Computed values

r2SCAN run on LaTc2Si2 (#139) finished: cell volume = 184.5 Å³, number of formula units Z = 2, volume per atom = 18.45 Å³
PBEsol run on BaMgF2 (#166) finished: unit cell volume (hexagonal axes, Z = 3) = 276.0 Å³
PBEsol run on Mg2Zn2SSe2Te (#38) finished: unit cell volume = 397.3 Å³, number of formula units Z = 2
SCAN run on Ta2Cr (I4/mmm) finished: unit cell volume = 93.26 Å³, number of formula units Z = 2